Sr3VN3 [Cmcm] was studied in DFT (r2SCAN), where its average volume per atom equals 18.7 A^3/atom. PbO2H2 [Cc] was studied in r²SCAN+rVV10, where its magnetic moment equals 0.00 Bohr magnetons per atom. AlB2-type ZrB2 [P6/mmm] was studied in RPBE, where its computed electronic band gap equals 0.00 eV. Within DFT (r2SCAN), PbNi3N [Pm-3m] is found to have a formation energy from the elements of 0.13 eV/atom. Zr2AsTe2 [P-3m1] was studied in r²SCAN+rVV10, where its average volume per atom equals 26.6 A^3/atom. Within DFT (r2SCAN), InMg4Li [Cmmm] is found to have an average volume per atom of 21.5 A^3/atom. Within phonons alone in r²SCAN, at 300 K, AlLa3Br3 [Pm-3m] is found to have an electron λ_mfp (300 K, r2SCAN) of 15.9 nm. Within DFT-PBEsol, ZnBeS2 [P3m1] is found to have a computed lowest direct band-gap energy E_dir of 3.150 eV. Within DFT (r2SCAN), Cu7NiLi4Si4 [P-43m] is found to have a computed electronic band gap of 0.00 eV. Within r²SCAN+rVV10, Zr2N2Se [P-3m1] is found to have a calculated density of 6.31 g/cm³ and an E_coh of 6.78 eV/atom. Pb2SnLa [P4/mmm] was studied in SCAN, where its average volume per atom equals 29.0 A^3/atom. PtKB [P-6m2] was studied in r²SCAN, from the optical spectrum, where its free-carrier plasma frequency ω_p equals 5.70 eV. Within DFT-PBE, IrS2 [Pa-3] is found to have a calculated density of 8.99 g/cm³, a formation energy with respect to competing phases of 112 meV/atom, an E_coh of 4.78 eV/atom and an electronic DOS g(E_F) of 0.93 per eV per atom. Measurements on IrS2 (Pnma) find a density of 8.43 g/cm³ (298 K) and a cohesive energy of 4.77 eV per atom. Within DFT-PBE, CaPdTe [P63mc] is found to have a formation energy from the elements of -1.08 eV/atom. Within revPBE, hexagonal CdSe (at 1 GPa) is found to have an average electron effective mass of 0.07 m₀. Experimentally, CdSe (wurtzite, P63mc) at ambient pressure has an electron mass of 0.13 m_e (300 K). hexagonal TiB2 (biaxially strained by -3% in the (0001) plane) was studied in DFT (r2SCAN), where its electrical resistivity at 300 K equals 5.0 μΩ-cm. When unstrained TiB2 (P6/mmm) is measured, the resistivity is 9 μΩ cm (298 K).